DFT results

At the rev-vdW-DF2 level, Y$_2$Se$_3$Br (Immm) shows a conventional cell volume of 668.4 Å³, a number of atoms in the cell of 24 and a volume per atom of 27.85 Å³.
At the PET-OMat-S (machine-learned potential) level, IrRh$_2$Al$_3$ (P4/mmm) shows a conventional cell volume (6 atoms) of 81.40 Å³.
According to DFT (PBEsol), AuAg$_2$Pd$_2$ (Aea2) has a conventional cell volume (20 atoms) of 350.9 Å³.
At the DFT (PBEsol) level, TiNiTaCo$_6$Al$_3$ (Pmm2) shows a conventional cell volume (12 atoms) of 144.3 Å³ and a volume per atom of 12.03 Å³.
At the r2SCAN meta-GGA level, MgIn$_2$ (I4/mmm) shows a conventional cell volume of 143.4 Å³, a number of atoms in the cell of 6 and a volume per atom of 23.90 Å³.
At the MACE-MPA-0 (machine-learned potential) level, VNbO$_4$ (Cmmm) shows a conventional cell volume (Z = 2) of 139.6 Å³.
At the DFT (PBEsol) level, Hf$_2$ZrTiN$_4$ (Pmmm) shows a conventional cell volume of 88.27 Å³ and a number of atoms in the cell of 8.
According to DFT (PBE), Ga$_3$PSb$_2$ (P3m1) has a conventional cell volume of 161.4 Å³, a number of atoms in the cell of 6 and a volume per atom of 26.90 Å³.
According to r2SCAN+rVV10, ordered In$_{0.75}$Ga$_{0.25}$Sb (P-43m) has a conventional cell volume (8 atoms) of 250.7 Å³.
According to r2SCAN meta-GGA, K$_3$NpO$_4$(O$_2$) (P2$_1$/c) has a conventional cell volume of 340.2 Å³, a number of formula units Z of 2 and a volume per atom of 17.01 Å³.
According to r2SCAN+rVV10, AgIn$_5$Se$_8$ (P-42m) has a conventional cell volume of 396.3 Å³ and a number of formula units Z of 1.
At the CHGNet 0.3.0 (machine-learned potential) level, CdNiOS (P4/nmm) shows a conventional cell volume of 131.9 Å³ and a number of atoms in the cell of 8.
At the r2SCAN meta-GGA level, Fe$_{53}$Au (R32) shows a conventional cell volume (hexagonal axes) of 1993 Å³ and a number of atoms in the cell of 162.
According to DFT (PBEsol), SmOsGe$_3$ (I4mm) has a conventional cell volume of 193.1 Å³ and a number of formula units Z of 2.
At the r2SCAN meta-GGA level, ScFeH$_4$ (P4/mmm) shows a conventional cell volume of 44.40 Å³ and a number of atoms in the cell of 6.
At the DFT (PBEsol) level, FeIr$_4$Al$_3$ (P4/mmm) shows a conventional cell volume of 106.5 Å³, a number of atoms in the cell of 8 and a volume per atom of 13.32 Å³.
According to DFT (PBEsol), Sc5RhPd4 (P4/mmm) has a conventional cell volume (Z = 1) of 171.9 Å³.
According to r2SCAN meta-GGA, Zr6CuSn (Fm-3m) has a conventional cell volume (Z = 4) of 674.6 Å³.
At the DFT (PBEsol) level, W$_2$IrRu (Cmmm) shows a conventional cell volume of 117.3 Å³, a number of formula units Z of 2 and a volume per atom of 14.66 Å³.
At the r2SCAN+rVV10 level, Hg$_3$Ta$_2$O$_2$F$_8$ (C2/m) shows a conventional cell volume of 580.8 Å³ and a number of formula units Z of 2.
At the PET-OMAD-S (machine-learned potential) level, ordered Ge$_{0.25}$Sn$_{0.375}$Si$_{0.375}$ (R3m) shows a conventional cell volume (hexagonal axes, 24 atoms) of 620.4 Å³ and a volume per atom of 25.85 Å³.
According to r2SCANh, FeAsS (P21/c) has a conventional cell volume (12 atoms) of 168.7 Å³.
At the DFT-LDA level, ZrMnCoSn (F-43m) shows a conventional cell volume of 230.6 Å³ and a number of formula units Z of 4.
According to DFT (PBEsol), Au2Ag2Al (I4/mmm) has a conventional cell volume (10 atoms) of 163.9 Å³ and a volume per atom of 16.39 Å³.
At the DFT (PBEsol) level, NiCl3 (R-3c) shows a conventional cell volume (hexagonal axes, Z = 6) of 443.6 Å³ and a volume per atom of 18.48 Å³.
At the SevenNet-l3i5 (machine-learned potential) level, ordered Hf$_{0.25}$Zr$_{0.75}$O$_2$ (C222) shows a conventional cell volume (24 atoms) of 352.6 Å³.
According to DFT (PBEsol), Ba2Mg5Si3 (P4mm) has a conventional cell volume (Z = 1) of 248.8 Å³.
At the r2SCAN+rVV10+SOC level, WMo2SSe5 (Cm) shows a conventional cell volume of 364.9 Å³ and a number of formula units Z of 2.
At the PET-OMAD-S (machine-learned potential) level, TiVC$_2$ (R-3m) shows a conventional cell volume (hexagonal axes) of 110.9 Å³ and a number of formula units Z of 3.
At the DFT (PBEsol) level, Lu3Rh2Pt (P4/mmm) shows a conventional cell volume of 111.1 Å³ and a number of formula units Z of 1.
According to DFT (PBEsol), NiAu$_4$Cu$_5$ (P4/mmm) has a conventional cell volume (10 atoms) of 135.2 Å³.
At the B3LYP level, SnP$_2$S$_6$ (R3) (remark: it relaxed far from the starting structure) shows a conventional cell volume (hexagonal axes, Z = 3) of 1101 Å³.